Within r²SCAN, the palladium indium sulfide Pd5InS [P4/mmm] is found to have a principal EFG component V_zz at the In site of -0.93 ×10²¹ V/m², an electric field gradient asymmetry η at the indium nucleus of 0.00, a size of the In NMR quadrupolar coupling C_Q of 17.3 MHz, a highest pure quadrupole resonance frequency of indium of 2.88 MHz, a principal EFG component V_zz at the S site of 1.42 ×10²¹ V/m² and an electric field gradient asymmetry η at the sulfur nucleus of 0.00.
Within r²SCAN, Pt6CuIn [P4/mmm] is found to have a reflectivity at 450 nm of 61 %, a reflectivity at 550 nm of 64 %, a reflectivity at 633 nm of 66 % and a reflectivity at 650 nm of 66 %.
Within r²SCAN, the yttrium tungsten nitride YWN3 [Cmcm] is found to have a mean polar LO phonon energy of 72 meV.
Mg3NF3 [Pm-3m] was studied in r²SCAN, where its principal EFG component V_zz at the Mg site equals -4.45 ×10²¹ V/m², its electric field gradient asymmetry η at the magnesium nucleus equals 0.00, its size of the Mg NMR quadrupolar coupling C_Q equals 21.4 MHz, its highest pure quadrupole resonance frequency of magnesium equals 6.42 MHz, its principal EFG component V_zz at the N site equals 0.00 ×10²¹ V/m² and its principal EFG component V_zz at the F site equals -4.72 ×10²¹ V/m².
intermetallic Pt2CuIn [Fm-3m] was studied in GGA-PBEsol, where its lowest optical phonon frequency at Γ (imaginary shown as negative) equals 94.61 cm-1.
Within r²SCAN+rVV10, V3WAl2C2 [P3m1] is found to have a ρ of 7.11 g/cm³, a decomposition energy (negative if stable) of 47 meV per atom, an E_coh of 6.22 eV/atom and a total DOS at the Fermi energy of 0.53 per eV per atom.
Zr5In6 [Immm] was studied in r²SCAN, where its volume equals 22.8 Å³ per atom.
Within GGA-PBEsol, the magnesium molybdenum carbide MgMo2C3 [P63/mmc] is found to have a formation energy per atom of 0.14 eV/atom.
intermetallic Nb3WMo6 (010) [P21/m] (t_film = 8.9 Å) was studied in r²SCAN, where its work function Φ equals 4.46 eV.
LN-type ZnSnO3 was studied in r²SCAN, where its O rms displacement ⟨u²⟩^(1/2) per Cartesian component at 0 K equals 5.4 pm, its O rms displacement ⟨u²⟩^(1/2) per Cartesian component at 300 K equals 7.5 pm, its Zn rms displacement ⟨u²⟩^(1/2) per Cartesian component at 0 K equals 4.2 pm, its Zn rms displacement ⟨u²⟩^(1/2) per Cartesian component at 300 K equals 8.0 pm, its Sn rms displacement ⟨u²⟩^(1/2) per Cartesian component at 0 K equals 2.9 pm and its Sn rms displacement ⟨u²⟩^(1/2) per Cartesian component at 300 K equals 5.5 pm.
The (001) surface plane of scandium zinc nitride Sc2ZnN [Cmcm] (t_film = 4.4 Å) was studied in PET-OMat-S (machine-learned potential), where its E_surf equals 1.15 J/m².
Within r²SCAN+rVV10, a self-trapped electron in AgCuZnSiTe4 [I-4] (remark: no self-trapped carrier was found) is found to have a polaron self-trapping energy of 0.00 eV.
AlB2-type YSi2 (10-10) deposited on TiO2 (100) [P42/mnm] was studied in r²SCAN+rVV10 (remark: this method failed a lab check: work of separation), where its W_sep equals 0.79 J/m².
Within r²SCAN, La2Pd3InGa4 [P-4m2] is found to have a Ga 4p orbital occupancy per atom of 2.1 and an occupied Ga 4p band centre relative to E_F of -2.56 eV.
Bi3TiO7 [C2221] was studied in r²SCAN, where its calculated electronic band gap equals 0.00 eV.
Within DFT-LDA, intermetallic Fe2Co5Ni [I4/mmm] is found to have a volume of 10.1 Å³ per atom.